First-principles data

K2Be2SnF8 (potassium beryllium tin fluoride) (space group #166); r2SCAN meta-GGA; Bader partial charge averaged over K sites: 0.90 e; Bader partial charge averaged over Be sites: 1.78 e; Bader partial charge averaged over Sn sites: 1.69 e; Bader partial charge averaged over F sites: -0.88 e
Ba9In3N2 (barium indium nitride) (space group #164); r2SCAN meta-GGA; Bader partial charge averaged over Ba sites: 1.06 e; Bader partial charge averaged over In sites: -1.91 e; Bader partial charge averaged over N sites: -1.83 e
C11H13Br2N3Ni (space group #2); r2SCAN+rVV10; Bader partial charge averaged over N sites: -1.01 e; Bader partial charge averaged over H sites: 0.07 e; Bader partial charge averaged over Ni sites: 1.06 e; Bader partial charge averaged over C sites: 0.20 e; Bader partial charge averaged over Br sites: -0.61 e
Y8SiP3Te4 (space group R-3m); r2SCAN+rVV10; Bader partial charge averaged over Y sites: 1.75 e; Bader partial charge averaged over Si sites: -2.19 e; Bader partial charge averaged over P sites: -2.05 e; Bader partial charge averaged over Te sites: -1.41 e